{"compound": "Mg3Cs2S4", "space_group": "Ibam", "method": "r2SCAN+rVV10", "energy above hull [meV/atom]": 0.0, "cohesive energy [eV/atom]": 3.79, "density [g/cm³]": 3.13}
{"compound": "Cu2Yb2O5", "space_group": "Pna21", "method": "r2SCAN meta-GGA", "energy above hull [meV/atom]": 29, "cohesive energy [eV/atom]": 5.13, "density [g/cm³]": 8.11, "formation energy with spin-orbit coupling [eV/atom]": -2.266}